When Cu₂CaO₂ (space group I4₁/amd, #141) is calculated with r2SCAN with spin–orbit coupling, the electrical conductivity per relaxation time σ/τ of the undoped material at 900 K is 0.00033 ×10¹⁸ per Ω m s.